Computed values

Mg8Ir2In (C2/m) by r2SCAN meta-GGA -> DOS(EF) (with SOC) 0.32 per eV per atom